Calculated properties

According to r2SCAN+rVV10, the (100) surface of ReO2F3 (space group P21/c) (ending in F over O) has an out-of-plane displacement of outer fluorine atoms (positive away from the slab centre) of 0.01 Å.
According to DFT (r2SCAN), B2 In1 O6 Y1 (0001) (space group No. 148) (outermost layer a half-occupied layer of In, subsurface BO3) has an out-of-plane displacement of outer indium atoms (positive away from the slab centre) of -1.27 Å.
At the DFT (r2SCAN) level, Ba1 Si2 Zn2 (1 0 1) (space group No. 139) (outermost layer a half-occupied layer of Ba, subsurface Zn) shows an out-of-plane displacement of outer barium atoms (positive away from the slab centre) of -0.10 Å.
At the DFT (r2SCAN) level, Al1 Ca1 Pd1 (0 1 0) (space group No. 57) (outermost layer a half-occupied layer of Al, subsurface Ca) shows an out-of-plane displacement of outer aluminum atoms (positive away from the slab centre) of -0.22 Å.
At the r2SCAN+rVV10 level, Pb1 S1 (1 0 0) (space group No. 62) (outermost layer S, subsurface Pb) shows an out-of-plane displacement of outer sulfur atoms (positive away from the slab centre) of -0.19 Å.
At the DFT (r2SCAN) level, A15 V3Ir (1 1 0) (space group No. 223) (outermost layer a half-occupied layer of V, subsurface V and Ir) shows an out-of-plane displacement of outer vanadium atoms (positive away from the slab centre) of -0.19 Å.
At the DFT (r2SCAN) level, the (130) surface of LaCo5P3 (space group Cmcm) (ending in P (out of Co2P) over half a plane of La, 2 Co, 2 Co (out of Co2P) and 2 P) shows an out-of-plane displacement of outer phosphorus atoms (positive away from the slab centre) of -0.09 Å.
According to DFT (r2SCAN), B3 Ru2 (10-11) (space group No. 194) (outermost layer B, subsurface B and RuB) has an out-of-plane displacement of outer boron atoms (positive away from the slab centre) of -0.28 Å.
At the DFT (r2SCAN) level, Cu2 P2 Zr1 (0001) (space group No. 164) (outermost layer Cu, subsurface P) shows an out-of-plane displacement of outer copper atoms (positive away from the slab centre) of -0.36 Å.
At the DFT (r2SCAN) level, C3 Mo2 Y2 (1 0 0) (space group No. 12) (outermost layer a half-occupied layer of C, subsurface Y) shows an out-of-plane displacement of outer carbon atoms (positive away from the slab centre) of -0.28 Å.
At the DFT (r2SCAN) level, the (110) surface of Li4UO5 (space group I4/m) (ending in Li over O) shows an out-of-plane displacement of outer lithium atoms (positive away from the slab centre) of -0.15 Å.
According to DFT (r2SCAN), Ca1 O2 Zn1 (0 1 0) (space group No. 33) (outermost layer O, subsurface CaZn, O and CaZnO) has an out-of-plane displacement of outer oxygen atoms (positive away from the slab centre) of -0.08 Å.
At the DFT (r2SCAN) level, Ca2 Hf3 O8 (1 0 0) (space group No. 12) (outermost layer Ca, subsurface 4 O) shows an out-of-plane displacement of outer calcium atoms (positive away from the slab centre) of -0.42 Å.
According to DFT (r2SCAN), In1 N2 Zr3 (10-10) (space group No. 194) (outermost layer 0.5 In (out of InZr), subsurface Zr (out of ZrN), N (out of ZrN), In0.5Zr (out of InZr) and ZrN) has an out-of-plane displacement of outer indium atoms (positive away from the slab centre) of -0.12 Å.
At the DFT (r2SCAN) level, B1 Na1 O3 Sr1 (0 1 0) (space group No. 14) (outermost layer Na, subsurface O) shows an out-of-plane displacement of outer sodium atoms (positive away from the slab centre) of -0.02 Å.
At the DFT (r2SCAN) level, Co4 Ga1 Mn2 Si1 (0001) (space group No. 166) (outermost layer a half-occupied layer of Ga, subsurface Co) shows an out-of-plane displacement of outer gallium atoms (positive away from the slab centre) of -0.12 Å.